| crystal | symmetry | system | theory | result |
|---|---|---|---|---|
| CuO₁₄S₂Te₂Y₂ | P1̄, No. 2 | (001)-oriented surface, Y termination above O | DFT (r2SCAN) | outward displacement of the outermost Y atoms relative to the slab centre -0.49 Å |
| SrPt2Al2 | I4/mmm | (103) surface, ending in Al over Pt | DFT (r2SCAN) | outward displacement of the outermost Al atoms relative to the slab centre -0.17 Å |
| Cr₃Cu₂GeS₈ | R3̄m, No. 166 | (0001)-oriented surface, a half-occupied layer of Ge termination above Cu | DFT (r2SCAN) | outward displacement of the outermost Ge atoms relative to the slab centre 0.03 Å |
| CaMgMnF6 | P-31c | (10-12) surface, ending in F over F and F | r2SCAN+U | outward displacement of the outermost F atoms relative to the slab centre -0.06 Å |
| Ba₃Mg₂Sb₄ | C2/m, No. 12 | (001)-oriented surface, Ba termination above Sb | r2SCAN+rVV10 | outward displacement of the outermost Ba atoms relative to the slab centre -0.30 Å |
| Ba₂CaF₆ | Immm, No. 71 | (013)-oriented surface, F termination above 2 F | DFT (r2SCAN) | outward displacement of the outermost F atoms relative to the slab centre -0.10 Å |
| In₇LaPt₂ | I4/mmm, No. 139 | (103)-oriented surface, a half-occupied layer of La termination above In | DFT (r2SCAN) | outward displacement of the outermost La atoms relative to the slab centre -0.04 Å |
| AsCu₃S₂Se₂ | C2, No. 5 | (101)-oriented surface, AsCu3S2Se2 termination above AsCu3S2Se2 | DFT (r2SCAN) | outward displacement of the outermost S atoms relative to the slab centre 0.00 Å; outward displacement of the outermost As atoms relative to the slab centre 0.13 Å |
| IrSiZr | Pnma, No. 62 | (100)-oriented surface, Zr termination above Ir | DFT (r2SCAN) | outward displacement of the outermost Zr atoms relative to the slab centre -0.22 Å |
| CuHoS₂ | Pnma, No. 62 | (101)-oriented surface, S termination above Cu | DFT (r2SCAN) | outward displacement of the outermost S atoms relative to the slab centre 0.12 Å |
| GeS₂Sc₃ | Immm, No. 71 | (001)-oriented surface, ScS termination above ScGe | DFT (r2SCAN) | outward displacement of the outermost S atoms relative to the slab centre 0.04 Å; outward displacement of the outermost Sc atoms relative to the slab centre -0.19 Å |
| MnS₂Zn | P3m1, No. 156 | (112̄0)-oriented surface, MnS2Zn termination above MnS2Zn | DFT (r2SCAN) | outward displacement of the outermost Zn atoms relative to the slab centre -0.46 Å; outward displacement of the outermost Mn atoms relative to the slab centre -0.36 Å |
| O₆Sn₂Ti | P4₂/mnm, No. 136 | (101)-oriented surface, a half-occupied layer of Ti termination above O | DFT (r2SCAN) | outward displacement of the outermost Ti atoms relative to the slab centre -0.41 Å |
| Ga7AlP8 | F-43m | (100) surface, ending in half a plane of Ga over 4 P | DFT (r2SCAN) | outward displacement of the outermost Ga atoms relative to the slab centre -1.07 Å |
| MoPt₃Si₄ | Pnma, No. 62 | (101)-oriented surface, Pt (out of Pt₂Si) termination above PtSi (out of Pt₂Si) and Pt₂Si₂ | DFT (r2SCAN) | outward displacement of the outermost Pt atoms relative to the slab centre -0.26 Å |
| C₃N₂Zr₆ | C2/m, No. 12 | (131)-oriented surface, C3N2Zr6 termination above C3N2Zr6 | DFT (r2SCAN) | outward displacement of the outermost Zr atoms relative to the slab centre -0.08 Å; outward displacement of the outermost C atoms relative to the slab centre -0.01 Å; outward displacement of the outermost N atoms relative to the slab centre 0.02 Å |
| ScSb3Te6 | R-3m | (0001) surface, ending in Te over 3 Te | r2SCAN+rVV10 | outward displacement of the outermost Te atoms relative to the slab centre 0.00 Å |
| Ce₂InPt₂ | P4/mbm, No. 127 | (201)-oriented surface, a half-occupied layer of In termination above Ce | DFT (r2SCAN) | outward displacement of the outermost In atoms relative to the slab centre -0.26 Å |
| AsCaSbSrZn | Cmc2₁, No. 36 | (010)-oriented surface, Sr termination above As | r2SCAN+rVV10 | outward displacement of the outermost Sr atoms relative to the slab centre -1.14 Å |
| SSeSi | Ima2, No. 46 | (010)-oriented surface, Se termination above S | r2SCAN+rVV10 | outward displacement of the outermost Se atoms relative to the slab centre 0.11 Å |
| C₂MgZr₃ | P6₃/mmc, No. 194 | (101̄0)-oriented surface, 0.5 Mg (out of MgZr) termination above Zr (out of ZrC), C (out of ZrC), Mg₀.₅Zr (out of MgZr) and ZrC | DFT (r2SCAN) | outward displacement of the outermost Mg atoms relative to the slab centre -0.87 Å |
| AgO₈V₃ | P2₁/m, No. 11 | (100)-oriented surface, O termination above O and VO | DFT (r2SCAN) | outward displacement of the outermost O atoms relative to the slab centre -0.08 Å |
| L21 GaNi₂Ta | - | (111)-oriented surface, a half-occupied layer of Ga termination above Ni | DFT (r2SCAN) | outward displacement of the outermost Ga atoms relative to the slab centre -0.25 Å |
| C12H12CdN12 | P-1 | (101) surface, ending in half a plane of N over C, half a plane of N and C | r2SCAN+rVV10 | outward displacement of the outermost N atoms relative to the slab centre -0.14 Å |